First-principles data

Task: estimate the LDA result for Rb2HfF4Cl2 [C2/m].
Answer: unit cell volume (Z = 2) 359.4 Å³ and volume per atom 19.97 Å³

Task: estimate the r2SCAN+rVV10 result for BaLa₂GeS₂ [P3̄m1].
Answer: unit-cell volume (6 atoms) 177.5 Å³

Task: estimate the BLYP result for ReO3-type ScF₃.
Answer: unit cell volume (4 atoms) 68.28 Å³

Task: estimate the r2SCAN+rVV10 result for La3GaI3 [I4132].
Answer: cell volume (56 atoms) 2056 Å³

Q: What does r²SCAN give for LaScMgPt₂ [I4̄m2]?
A: The volume of the unit cell is 219.2 Å³ and the number of atoms in the cell is 10.

Q: What does r²SCAN give for Pd₅Si₂ [C2/c]?
A: The volume of the conventional unit cell is 411.6 Å³, the number of atoms in the cell is 28 and the volume per atom is 14.70 Å³.

Q: What does r²SCAN give for Ba₆AuInN₂ [Amm2]?
A: The cell volume (Z = 2) is 662.8 Å³.

Task: estimate the PBE result for BiOF [R3̄m].
Answer: unit cell volume (hexagonal axes, 18 atoms) 289.1 Å³

Q: What does r2SCAN+rVV10 give for HgBi₂ [P3̄m1]?
A: The unit cell volume is 96.57 Å³, the number of formula units Z is 1 and the volume per atom is 32.19 Å³.

Task: estimate the r2SCAN+rVV10 result for RbVBr3 [P63/mmc].
Answer: unit-cell volume (10 atoms) 291.7 Å³

Task: estimate the PBE result for ZrPS [Immm].
Answer: unit cell volume (Z = 4) 217.1 Å³ and volume per atom 18.09 Å³

Q: What does r2SCANh give for NiO [Fm-3m]?
A: The unit cell volume is 72.08 Å³ and the number of formula units Z is 4.

Q: What does PBEsol give for YTiGe [P4/nmm]?
A: The unit cell volume (Z = 2) is 122.1 Å³ and the volume per atom is 20.35 Å³.

Task: estimate the r²SCAN result for NaSbTe₂ [R3̄m].
Answer: cell volume V (hexagonal axes, Z = 3) 380.3 Å³

Task: estimate the PBE result for ZrNiGe₂Si₂ [C2].
Answer: unit cell volume (12 atoms) 194.6 Å³ and volume per atom 16.21 Å³

Q: What does SevenNet-l3i5 (machine-learned potential) give for orthorhombic LaScO₃ [Pnma]?
A: The unit cell volume is 271.5 Å³ and the number of atoms in the cell is 20.